DFT results

crystal & symmetry & system & functional & drift mobility along the a axis at 300 K [cm²/(V s)] & carrier drift mobility in the c direction at 300 K [cm²/(V s)] \\
\hline
chalcopyrite CuGaS2 & I-42d & electrons & PBEsol on HSE06 bands & 910 & 840 \\